Calculated properties

PuRh2Si2 (I4/mmm) (+3% biaxial strain in the (100) plane, other dimensions held) was studied in PBEsol+SOC (remark: not the ground state), where its DOS near E_F (about ±0.2 eV) equals 1.571 states/eV per atom, its largest single-site spin moment (m_max) equals 4.640 Bohr magnetons and its maximum magnitude of the site-projected orbital moment equals 2.651 Bohr magnetons.